First-principles data

Task: estimate the r2SCAN result for Ba3Ga3Ge2 (No. 63).
Answer: mean Bader charge (Ba) 1.18 e, mean Bader charge (Ga) -0.47 e and mean Bader charge (Ge) -1.07 e

Task: estimate the r2SCAN+rVV10 result for KTlSr2Br6 (No. 146).
Answer: mean Bader charge (K) 0.86 e, mean Bader charge (Tl) 0.70 e, mean Bader charge (Sr) 1.59 e and mean Bader charge (Br) -0.79 e